Calculated properties

compound	space group	functional	pressure derivative of the highest mode frequency [cm-1/GPa]	Gruneisen parameter of the highest phonon mode	minimum mode Grüneisen parameter for frequencies at or above 50 cm-1	modulus of volume elasticity [GPa]
Al₂S₃	I4₁/amd, tetragonal	r2SCAN	5.6	0.88	-0.16	79